{"compound": "Al4Sb3As", "space_group": "P3m1", "method": "PBE", "conventional cell volume [Å³]": 228.2, "number of formula units Z": 1}
{"compound": "AlCoGaSc", "space_group": "Cmc21, No. 36", "method": "PET-OMat-S (machine-learned potential)", "volume of the unit cell [Å³]": 251.9, "number of atoms in the cell": 16}
{"compound": "NaSe2Y", "space_group": "R-3m, No. 166", "method": "PBEsol", "conventional cell volume (hexagonal axes) [Å³]": 299.4, "number of atoms in the cell": 12}
{"compound": "Br5Cs2ISn2", "space_group": "Amm2, No. 38", "method": "HSE06", "conventional cell volume (20 atoms) [Å³]": 838.9}
{"compound": "MnP-type vanadium monosulfide", "method": "HSE06", "volume of the unit cell (Z = 4) [Å³]": 106.7}
{"compound": "rock-salt silver fluoride", "space_group": "Fm-3m, No. 225", "method": "r2SCAN", "cell volume V (8 atoms) [Å³]": 119.2, "volume per atom [Å³]": 14.90}
{"compound": "Fe2Si2Zr", "space_group": "I4/mmm, No. 139", "method": "MACE-MPA-0 (machine-learned potential)", "volume of the unit cell [Å³]": 139.5, "number of atoms in the cell": 10}
{"compound": "Pd2Cu3", "space_group": "P4/mmm", "method": "r2SCAN", "cell volume [Å³]": 128.7, "number of formula units Z": 2, "volume per atom [Å³]": 12.87}
{"compound": "CoIrSc2", "space_group": "Fm-3m, No. 225", "method": "HSE06", "unit cell volume [Å³]": 263.7, "number of atoms in the cell": 16}
{"compound": "Cu2SSe3SnZn", "space_group": "P1, No. 1", "method": "PBEsol", "volume of the conventional unit cell [Å³]": 174.8, "number of formula units Z": 1}
{"compound": "Ba2BiTaO6", "space_group": "C2/m", "method": "LDA", "cell volume V [Å³]": 305.7, "number of atoms in the cell": 20}
{"compound": "Fe8NiPd3", "space_group": "P4/mmm", "method": "r2SCAN", "unit cell volume (12 atoms) [Å³]": 153.2, "volume per atom [Å³]": 12.77}